r²SCAN predicts that the (010) surface plane of CrLaOSe₂ (C2/m) (5.8 Å film) has a work function of 3.48 eV. r2SCAN+rVV10 gives C8H9BrOS (P-1) a compression modulus of 12 GPa. r²SCAN gives Al₆C₃N₂ (R3̄m) a √⟨u_c²⟩ of Al at 298 K of 0.059 Å, a √⟨u_⊥c²⟩ of Al at 298 K of 0.062 Å, a √⟨u_c²⟩ of C at 298 K of 0.062 Å, a √⟨u_⊥c²⟩ of C at 298 K of 0.060 Å, a √⟨u_c²⟩ of N at 298 K of 0.058 Å and a √⟨u_⊥c²⟩ of N at 298 K of 0.066 Å. r2SCAN+rVV10 with HSE06 band edges predicts that a Li_Zn center in stannite-type ZnCu₂SiTe₄ has a (0/-1) charge transition level above the VBM of 0.04 eV and a (0/-1) charge transition level below the CBM of 0.99 eV. r²SCAN predicts that Bi₂TiZr₂Sc (I4mm) has a net magnetic moment μ of 0.00 Bohr magnetons per atom. HSE06 gives NbNaF₅ (C2/c) a computed direct gap E_g^dir of 2.17 eV. r²SCAN gives AlSr₂BaO₄F (I4/mcm) a computed band gap of 5.18 eV. r²SCAN predicts that NbVInC (P-3m1) has an average volume per atom of 14.7 Å³/atom. HISS gives the (100) surface plane of Cu₂CeSi₂ (I4/mmm) (6.0 Å film) a work function of 4.06 eV. HSE06 gives V₄Ce₃CaO₁₆ (P4̄m2) a highest Ce on-site moment magnitude within atom-centered spheres of 0.70 Bohr magnetons. r²SCAN gives GaHfNi₂ (P6₃/mmc) an imaginary part of the dielectric constant due to interband transitions at 0.5 eV of 20, an imaginary part of the dielectric constant due to interband transitions at 0.75 eV of 26, an imaginary part of the dielectric constant due to interband transitions at 1 eV of 29, an imaginary part of the dielectric constant due to interband transitions at 1.25 eV of 19, an imaginary part of the dielectric constant due to interband transitions at 1.5 eV of 17 and an imaginary part of the dielectric constant due to interband transitions at 2 eV of 11. r2SCAN+SOC predicts that SnCa₃F₂ (Cmcm) (remark: The undoped crystal's own electrons and holes change the coefficient by 10 μV/K or more up to 10¹⁸ per cm³ at 900 K, and the second set's often at heavier doping and lower temperature too. Those values hang on the gap, and on giving electrons and holes the same relaxation time. r2SCAN usually makes a gap too narrow. HSE06 gives these bands a gap of 1.39 eV) has an intrinsic thermopower at 600 K of -597 μV K⁻¹ and an intrinsic thermopower at 900 K of -451 μV K⁻¹. r²SCAN predicts that Ga₂MgCa₂ (C2/m) has a L* value of 82, a color coordinate a* of -2, a yellowness (b*) of 9 and a CIELAB chroma of 9. r²SCAN gives Y₄C₂BiSb (P6̄m2) an avg. Bader charge (Y) of 1.73 e, an avg. Bader charge (C) of -2.32 e, an avg. Bader charge (Bi) of -1.06 e and an avg. Bader charge (Sb) of -1.21 e. r²SCAN gives InPd₄Ba₂Sb₃ (P4̄m2) a DOS(E_F) of 0.57 per eV per atom. r2SCAN with HSE06 band edges predicts that S on Ga's site in hexagonal Ga2S3 (P61) (site 6a at 0.02 0.36 0.66) has a (-2/-3) charge transition level above the VBM of 2.03 eV and a (-2/-3) charge transition level below the CBM of 0.89 eV.